Zr2NaF8 [C2/m, monoclinic] by r²SCAN => total spin moment per formula unit 1.00 μB
Au2CuPtCr4 [P4/mmm, tetragonal] by GGA-PBE => total spin moment per formula unit 0.00 μB
FeTaO2Se2 [Cmmm] by GGA-PBEsol (remark: not the ground state) => total spin moment per formula unit 0.00 μB
SnThI6 [P-31c, trigonal] by r²SCAN => total spin moment per formula unit 0.00 μB
Mn2Co2Ni2Au2N [Fmmm] by HSE06 (remark: another spin order may be lower) => total spin moment per formula unit 13.15 μB
Ni2CdF8 [I422, tetragonal] by r²SCAN (remark: another spin order may be lower) => total spin moment per formula unit 2.00 μB
Na2Rb [P6/mmm, hexagonal] by r²SCAN => total spin moment per formula unit 0.00 μB
In2BiTe [P4/mmm] by r²SCAN => total spin moment per formula unit 0.00 μB
Pt9VSc2 [P4/mmm, tetragonal] by r²SCAN => total spin moment per formula unit 0.95 μB
CsY2Au2 [I4/mmm] by GGA-PBE => total spin moment per formula unit 0.00 μB
BeMnO2 [P-4m2] by r²SCAN+U+rVV10 => total spin moment per formula unit 0.00 μB
PuPtBr6 [C2/m, monoclinic] by r²SCAN+rVV10 => total spin moment per formula unit 0.00 μB
CrF2 [P4_2/mnm, tetragonal] by GGA-PBE (remark: not the ground state) => total spin moment per formula unit 0.00 μB
Ni4CoSr [Cmmm, orthorhombic] by r²SCAN => total spin moment per formula unit 3.89 μB
Co3RuSi4 [R3, rhombohedral] by GGA-PBEsol => total spin moment per formula unit 0.37 μB
Rh3SrP2 [C2/m, monoclinic] by r²SCAN => total spin moment per formula unit 0.00 μB